Formula	Space group	Case	Method	Remark	Result
SrW2O6	C2/m	-	r2SCAN+U	-	density ρ 7.07 g/cm^3
Tl4BaSe7	Pmn21	-	r2SCAN+rVV10	-	calculated E_P at the smallest direct gap 1.61 eV
Hg2ZnS3	Cmc21	-	r2SCAN with spin–orbit coupling	The undoped crystal's own electrons and holes change the coefficient by 10 μV/K or more up to 10¹⁸ per cm³ at 600 K and up to 10¹⁹ at 900 K, and the second set's often at heavier doping and lower temperature too. Those values, of which some even have their sign reversed, hang on the gap, and on giving electrons and holes the same relaxation time. r2SCAN usually makes a gap too narrow. HSE06 gives these bands a gap of 1.25 eV	intrinsic conductivity normalised by the relaxation time τ at 600 K 0.010 ×10¹⁸ per Ω m s; intrinsic conductivity normalised by the relaxation time τ at 900 K 0.14 ×10¹⁸ per Ω m s
CaNiGe3	Cmmm	-	DFT (r2SCAN)	-	Ni 3d electron count per atom (filled states) 8.9; centre of gravity of the occupied Ni 3d states with respect to the Fermi energy -2.28 eV; Ge 4s electron count per atom (filled states) 1.5; centre of gravity of the occupied Ge 4s states with respect to the Fermi energy -8.76 eV; Ge 4p electron count per atom (filled states) 3.0; centre of gravity of the occupied Ge 4p states with respect to the Fermi energy -3.28 eV
LaSiO3F	P-62c	-	DFT (r2SCAN)	-	dimensionless Fröhlich hole–phonon coupling constant 6.60; effective LO phonon energy ħω_LO 56 meV
TeSe2	R-3m	holes	r2SCAN with spin–orbit coupling	The undoped crystal's own electrons and holes change the coefficient by 10 μV/K or more up to 10¹⁹ per cm³ at 300 K, up to 10²⁰ at 600 K and up to 10²⁰ at 900 K, and the second set's often at heavier doping and lower temperature too. Those values, of which some even have their sign reversed, hang on the gap, and on giving electrons and holes the same relaxation time. r2SCAN usually makes a gap too narrow. HSE06 gives these bands a gap of 0.32 eV	Seebeck coefficient at 600 K and a carrier concentration of 1e+18 cm⁻³ -39 uV/K; Seebeck coefficient at 600 K and a carrier concentration of 1e+19 cm⁻³ 103 uV/K; Seebeck coefficient at 600 K and a carrier concentration of 1e+20 cm⁻³ 247 uV/K; Seebeck coefficient at 600 K and a carrier concentration of 1e+21 cm⁻³ 88 uV/K
Ba2P7Cl	P21/m	-	r2SCAN+rVV10	-	Ba-projected mean phonon frequency 78 cm⁻¹; P-projected mean phonon frequency 284 cm⁻¹; Cl-projected mean phonon frequency 113 cm⁻¹
SrCrAmNbO6	F-43m	-	hybrid DFT (HSE06)	-	max. abs. magnetic moment per Am atom (within atomic spheres) 6.45 μB; max. abs. magnetic moment per Cr atom (within atomic spheres) 2.37 μB